We ran r2SCAN+rVV10 and r2SCAN on Ba1 Ge2 S5 (Fd-3m) and found that its mean electronic permittivity is 4.73.

We ran r2SCAN on tetragonal ADA (ammonium dihydrogen arsenate) and found that its mean electronic permittivity is 2.47.

We ran r2SCAN on O24 P6 Sn5 (R-3) and found that its mean electronic permittivity is 2.93.